Simulation summary

Crystal & Symmetry & Theory & Interband contribution to ε$_2$ at 0.5 eV & Interband contribution to ε$_2$ at 0.75 eV & Interband contribution to ε$_2$ at 1 eV & Interband contribution to ε$_2$ at 1.25 eV & Interband contribution to ε$_2$ at 1.5 eV & Interband contribution to ε$_2$ at 2 eV \\
\hline
BiCu$_2$Te$_2$ & P6$_3$/mmc, #194 & r2SCAN+rVV10 & 10 & 11 & 22 & 35 & 38 & 29 \\